Calculated properties

SiTeS (space group P-1) was studied in G0W0@r2SCAN (with r2SCAN's spin-orbit coupling added), where its calculated minimum direct band gap (G0W0+SOC) equals 3.17 eV and its calculated ΔE_g (direct minus fundamental, SOC-corrected G0W0) equals 0.00 eV. Within G0W0@r2SCAN (with r2SCAN's spin-orbit coupling added), Nb2SbO6F (space group Imma) is found to have a calculated minimum direct band gap (G0W0+SOC) of 3.21 eV and a calculated ΔE_g (direct minus fundamental, SOC-corrected G0W0) of 0.05 eV. Within G0W0@r2SCAN (with r2SCAN's spin-orbit coupling added), the yttrium silver telluride YAgTe2 (space group P-421m) is found to have a calculated minimum direct band gap (G0W0+SOC) of 1.69 eV and a calculated ΔE_g (direct minus fundamental, SOC-corrected G0W0) of 0.04 eV. the strontium zirconium oxide Sr6ZrO8 (space group Fm-3m) was studied in G0W0@r2SCAN (with r2SCAN's spin-orbit coupling added), where its calculated minimum direct band gap (G0W0+SOC) equals 6.00 eV and its calculated ΔE_g (direct minus fundamental, SOC-corrected G0W0) equals 0.00 eV. MgSi2B6 (space group R3m) was studied in G0W0@r2SCAN, where its calculated minimum direct band gap (G0W0+SOC) equals 3.32 eV and its calculated ΔE_g (direct minus fundamental, SOC-corrected G0W0) equals 0.21 eV. Within G0W0@r2SCAN (with r2SCAN's spin-orbit coupling added), Ag2CdSiS4 (space group Pmn21) is found to have a calculated minimum direct band gap (G0W0+SOC) of 2.39 eV and a calculated ΔE_g (direct minus fundamental, SOC-corrected G0W0) of 0.00 eV. Within G0W0@r2SCAN (with r2SCAN's spin-orbit coupling added), the magnesium hafnium tin iodide Mg2HfSn3I14 (space group P1) is found to have a calculated minimum direct band gap (G0W0+SOC) of 3.08 eV and a calculated ΔE_g (direct minus fundamental, SOC-corrected G0W0) of 0.04 eV.